First-principles data

Cs-K-Au-Bi compound CsK$_{3}$Au$_{2}$Bi$_{2}$ in Pm, No. 6
functional: DFT (r2SCAN)
mean distance from Bi to its 2 nearest neighbours: 2.746 Å